* CaHgP (P-62m, no. 189): DFT (PBEsol) unit cell volume 197.1 Å³, number of formula units Z 3